Simulation summary

CuC₅NH₅Cl₃ (P1̄, triclinic) by r2SCAN+rVV10 → elastic constant C45 9.5 GPa, elastic constant C46 -8.9 GPa, elastic constant C56 -4.5 GPa
ordered In₀.₂₅Al₀.₇₅Se (P6₃mc, hexagonal), at the lattice parameters of InAl₃Te₄ by HSE06+D3(BJ) → calculated energy band gap 1.21 eV
Ga1 N1 O1 Zn1 (Pca2₁, orthorhombic), Ni at the Zn position by r2SCAN with HSE06 band edges (remark: further charges may be stable) → (+1/0) donor level above the valence band 0.99 eV, donor ionization energy (+1/0) 1.69 eV
cesium thallium vanadium chloride (CsTl₂VCl₆) (R3̄, rhombohedral) by r2SCAN+U+rVV10 → energy above the convex hull 59 meV per atom, mass density 4.30 g/cm³, SOC-corrected formation energy -1.480 eV per atom
lithium rhenium oxide (Li₅ReO₆) (C2/m, monoclinic), O self-interstitial by r2SCAN with HSE06 band edges → no. of unpaired e⁻ (charge +3) 1, no. of unpaired e⁻ (charge +2) 0.00, no. of unpaired e⁻ (charge +1) 1, no. of unpaired e⁻ (charge 0) 0.00
lanthanum arsenate (LaAsO₄) (I4₁/amd, tetragonal) by r2SCAN → formation energy -2.59 eV per atom; vs observed: LaAsO4 (P21/c): formation enthalpy = -1556.9 kJ/mol (298 K)
C1 Te1 Y2 (R3m, rhombohedral) by r2SCAN → spectral position of the reflectivity minimum 520 nm, dip reflectivity R_dip 28 %
alpha-zinc pyrovanadate (C2/c, monoclinic), Pm at the Zn position, under the most favorable growth conditions for the defect by r2SCAN with HSE06 band edges (remark: further charges may be stable) → energy of formation for net charge +1 with the electron chemical potential at the VBM -1.38 eV, energy of formation for net charge 0 with the electron chemical potential at the VBM 1.61 eV